{"compound": "CoPt2", "space_group": "I4/mmm, tetragonal", "method": "r2SCAN", "site-projected magnetic moment of Co [Bohr magnetons]": 2.26, "site-projected magnetic moment of Pt [Bohr magnetons]": 0.31}
{"compound": "Ca3TeS2", "space_group": "P-3m1, trigonal", "system": "hole carriers", "method": "r2SCAN with spin–orbit coupling", "S (900 K, doping 1e+18 cm⁻³) [μV K⁻¹]": 581, "S (900 K, doping 1e+19 cm⁻³) [μV K⁻¹]": 385, "S (900 K, doping 1e+20 cm⁻³) [μV K⁻¹]": 194, "S (900 K, doping 1e+21 cm⁻³) [μV K⁻¹]": 72}
{"compound": "Al4SnS7", "space_group": "Pmn21, orthorhombic", "method": "r2SCAN", "averaged Al self-IFC [N/m]": 209, "averaged Sn self-IFC [N/m]": 78, "averaged S self-IFC [N/m]": 154}
{"compound": "Rh3Ag2Sb", "space_group": "P-3m1", "system": "+2.4% biaxial strain in the (0001) plane, other dimensions held", "method": "r2SCAN", "computed E_g [eV]": 0.0}
{"compound": "BiOBr(001)/MgIn2S4(100) heterostructure", "method": "r2SCAN+rVV10 with HSE06 band edges", "barrier height for holes going from BiOBr to MgIn2S4 [eV]": -0.339, "barrier height for electrons going from MgIn2S4 to BiOBr [eV]": -0.271}
{"compound": "MnCmO4", "space_group": "I41/amd", "method": "HSE06", "computed E_g^dir [eV]": 3.02, "computed band gap including spin-orbit coupling [eV]": 2.61}
{"compound": "Cd4TeSeS2", "space_group": "I-4, tetragonal", "method": "r2SCAN+rVV10", "elastic shear modulus [GPa]": 15, "modulus of elasticity [GPa]": 41}
{"compound": "AgAlO2(10-10)/LaOF(100) heterostructure", "method": "r2SCAN+rVV10 with HSE06 band edges", "barrier height for holes going from AgAlO2 to LaOF [eV]": -0.37, "barrier height for electrons going from LaOF to AgAlO2 [eV]": -3.89}
{"compound": "SrPd2In2", "space_group": "C2/m", "method": "r2SCAN", "L* (CIELAB colour)": 84, "CIELAB red-green coordinate a*": 1, "CIE 1976 b* coordinate": 14, "C*_ab": 14}
{"compound": "Ca4SiN4", "space_group": "P21/c, monoclinic", "system": "conduction electrons", "method": "r2SCAN with spin–orbit coupling", "S (900 K, doping 1e+18 cm⁻³) [μV K⁻¹]": -569, "S (900 K, doping 1e+19 cm⁻³) [μV K⁻¹]": -372, "S (900 K, doping 1e+20 cm⁻³) [μV K⁻¹]": -186}
{"compound": "Hf3Cu2Zn3", "space_group": "P-62m", "method": "r2SCAN", "imaginary part of the interband dielectric function at 0.5 eV": 56, "imaginary part of the interband dielectric function at 0.75 eV": 32, "imaginary part of the interband dielectric function at 1 eV": 20, "imaginary part of the interband dielectric function at 1.25 eV": 25, "imaginary part of the interband dielectric function at 1.5 eV": 28, "imaginary part of the interband dielectric function at 2 eV": 23}
{"compound": "ordered In0.5Al0.5Sb", "space_group": "P2/m, monoclinic", "method": "PBEsol+D3", "density of electronic states g(E) within roughly 0.2 eV on either side of the Fermi level [states/eV per atom]": 0.511, "Fermi velocity averaged over the Fermi surface [10⁵ m/s]": 8.047}